Calculated properties

crystal; space group; case; observed; theory; remark; formation energy per atom [eV/atom]
PtAgCu₂; Fm3̄m; -; -; HSE06; doubtful: it includes the strain energy of another functional's geometry; -0.08
AgCu₂I₂Br₂; Cmm2; 1/1 superlattice; -; WC; doubtful: it includes the strain energy of another functional's geometry; -0.35
Mn₂AlC; R3m; -; -; r²SCAN; -; -0.18
phenacite-type germanium nitride; -; -; Ge3N4 (phase not stated): formation enthalpy = -65.3 kJ/mol, or -0.0967 eV/atom (298 K); PET-MAD (a learned potential that was trained on r²SCAN), at its own relaxed structure and not DFT's; -; -0.16